Computed values

Formula	Space group	Theory	Result
BiCdO2Cl	P21/m	DFT (PBEsol)	unit-cell volume (Z = 2) 187.4 Å³
LiAl$_5$O$_8$	#53	DFT (PBEsol)	unit-cell volume (Z = 2) 248.4 Å³
Eu$_3$Nd$_4$Hg$_3$	#186	PBE+U	unit-cell volume 687.6 Å³; number of formula units Z 2
Ba3SiO5	P-43m	hybrid DFT (HSE06)	unit-cell volume (9 atoms) 164.7 Å³